Simulation summary

Crystal	Symmetry	System	Theory	Result
GaTeSe (Se fraction 0.25)	P6₃/mmc, #194	configurationally random alloy	HSE06	calculated band gap with SOC 1.07 eV; calculated smallest direct gap 1.50 eV; calculated band gap bowing parameter 0.04 eV
Cu₂ZnSn₀.₇₅Ge₀.₂₅S₄	I4̄, #82	configurationally random alloy	HSE06	calculated band gap with SOC 1.42 eV; calculated band gap bowing parameter 0.18 eV
Hg₃UF₆ (mercury uranium fluoride)	P3̄1m, #162	-	r2SCAN+rVV10	calculated band gap with SOC 0.00 eV
KPu2F6	I4/mmm	-	r2SCAN	calculated band gap with SOC 0.00 eV
Pd-Pt-Cu compound Pd₄Pt₃Cu	C2/m, #12	-	r2SCAN	calculated band gap with SOC 0.00 eV
K₂Cu₂HfTe₄ (potassium copper hafnium telluride)	C2/m, #12	-	r2SCAN+rVV10	calculated band gap with SOC 0.00 eV
La₃Ta₀.₅Sb₀.₅O₇	Cmcm, #63	configurationally random alloy	HSE06	calculated band gap with SOC 5.08 eV; calculated smallest direct gap 5.25 eV; calculated band gap bowing parameter -0.98 eV; bowing parameter b (with SOC) -1.05 eV
Hf-Cu-Sn compound Hf₃Cu₄Sn₄	I4̄2m, #121	-	HSE06	calculated band gap with SOC 0.00 eV